1. IrPd3Ge4 (Pm, monoclinic): DFT-r2SCAN (ρλ)_max (worst transport axis) 36.8 ×10⁻¹⁶ Ω m²
2. La2MnN3 (Immm), at 600 K: DFT-r2SCAN lattice thermal conductivity 4.8 W/(m K), isotopically pure κph 4.8 W/(m K), κ_lat (grain size 100 nm) 3.9 W/(m K), lattice thermal diffusivity 1.9 mm²/s, volumetric heat capacity at constant volume 2.59 MJ/(m³ K), heat-capacity-weighted relative anharmonic linewidth (% of phonon frequency) 3.8
3. Ag2Al2Te3S (C2), Te vacancy, site 2a at 0 0.7 0: r²SCAN+rVV10 with HSE06 band edges no. of unpaired e⁻ (charge +2) 0.00, no. of unpaired e⁻ (charge 0) 0.00, no. of unpaired e⁻ (charge -1) 1, no. of unpaired e⁻ (charge -2) 0.00
4. calcium metasilicate-walstromite, O_i center: r²SCAN with HSE06 band edges transition level ε(-1/-2) measured from the VBM 3.08 eV, transition level ε(-1/-2) measured down from the CBM 3.51 eV
5. TiAgCu4 (F-43m, cubic): DFT-HSE06 softest optical mode frequency at q = 0 (negative if unstable) 83.44 cm⁻¹
6. ordered Hf0.25Zr0.75SeTe (Cm, monoclinic), Sb_Te center (site 4 of 4), 6.25% Sb-doped: r²SCAN+D3(BJ) cell length a 26.98 Å, b 3.869 Å, cell parameter along the c axis 6.687 Å, average distance from the impurity site to the 3 nearest atoms 2.887 Å, per-atom volume change ΔV/V0 -0.471 %
7. Hf2SnPtSe8 (P3m1, trigonal): rVV10 G_Hill 21.14 GPa, Young's modulus (Voigt–Reuss–Hill average) 53.46 GPa, elastic stiffness coefficient c11 112.8 GPa, elastic stiffness coefficient c12 30.37 GPa, elastic stiffness coefficient c13 17.47 GPa, elastic stiffness coefficient c33 37.34 GPa
8. BaLa2Cr2O7 (I4/mmm, tetragonal): DFT-r2SCAN Néel temperature 178 K, T_ord (mean field) 376 K, Weiss temperature -394 K, bandwidth of the spin-wave dispersion 66 meV, maximum magnon propagation speed 23 km s⁻¹